Task: estimate the DFT (r2SCAN) result for Na2 S6 Sc2 Te1 (C2/m).
Answer: conduction-band effective mass 2.30 m_e

Task: estimate the r2SCAN+rVV10 result for C20H14O2 (P-1).
Answer: conduction-band effective mass 2.20 m_e

Q: What does r2SCAN+U+rVV10 give for Ba1 Cl6 Mo1 (R-3)?
A: The conduction-band effective mass is 1.50 m_e.

Q: What does DFT-PBEsol give for Al5 Hg2 In3 Sb8 Te2 (Pm)?
A: The conduction-band effective mass is 0.03 m_e.

Q: What does DFT-PBEsol give for half-Heusler NbIrGe?
A: The conduction-band effective mass is 0.22 m_e.

Task: estimate the DFT-PBEsol result for Na3 Ta1 Te4 (R3m).
Answer: conduction-band effective mass 0.59 m_e

Q: What does DFT (r2SCAN) give for Ge1 Hg1 S4 Zn1 (I-4)?
A: The conduction-band effective mass is 0.25 m_e.

Task: estimate the r2SCAN+rVV10 result for C20H30N4O10 (P-1).
Answer: conduction-band effective mass 12.00 m_e